Simulation summary

BiSbTe4 (P3m1) (temperature: 600, bands: hse06, carriers: holes, doping: 19) was studied in phonons at Γ and the response to a field (r2SCAN), where its relative permittivity ε_r (static, AMSET input) equals 93.3 and its ħω_po equals 17 meV.

intermetallic Sr₂CuBi (Fm-3m, No. 225) (temperature: 300, carriers: electrons, doping: 19) was studied in phonons at Γ and the response to a field (r2SCAN+rVV10), where its relative permittivity ε_r (static, AMSET input) equals 43.5 and its ħω_po equals 15 meV.

ZnIn₂SnP₄ (zinc indium tin phosphide) (I-4, No. 82) (temperature: 600, bands: hse06, carriers: holes, doping: 19) was studied in phonons at Γ and the response to a field (r2SCAN), where its relative permittivity ε_r (static, AMSET input) equals 12.8 and its ħω_po equals 41 meV.